Simulation summary

Crystal & Space group & Functional & Result \\
\hline
orthorhombic CuTiTaS$_{4}$ & Imma, no. 74 & r²SCAN & worst-axis ρ$_{0λ}$ 44.2 ×10⁻¹⁶ Ω m² \\
Sc6CoAl3 & P21/m & r²SCAN & worst-axis ρ$_{0λ}$ 53.6 ×10⁻¹⁶ Ω m²; transport spin polarization -29 % \\
rhombohedral ZnGa$_{2}$Al$_{4}$ & R$\bar{3}$m, no. 166 & r²SCAN & worst-axis ρ$_{0λ}$ 7.48 ×10⁻¹⁶ Ω m² \\
tetragonal V$_{5}$Cr$_{4}$Pd & P4/mmm, no. 123 & r²SCAN & worst-axis ρ$_{0λ}$ 22.0 ×10⁻¹⁶ Ω m²; transport spin polarization -23 % \\
Ba5ZnGa2 & I4/mcm & r²SCAN & worst-axis ρ$_{0λ}$ 62.9 ×10⁻¹⁶ Ω m²; transport spin polarization 34 % \\
orthorhombic Sr$_{3}$Pt$_{2}$Zn$_{9}$ & Immm, no. 71 & r²SCAN & worst-axis ρ$_{0λ}$ 26.7 ×10⁻¹⁶ Ω m² \\
tetragonal Y$_{2}$Pt$_{3}$AuGa$_{4}$ & P$\bar{4}$m2, no. 115 & r²SCAN & worst-axis ρ$_{0λ}$ 34.7 ×10⁻¹⁶ Ω m² \\
monoclinic La$_{6}$As$_{5}$S & C2/m, no. 12 & r2SCAN+rVV10 & worst-axis ρ$_{0λ}$ 43.0 ×10⁻¹⁶ Ω m² \\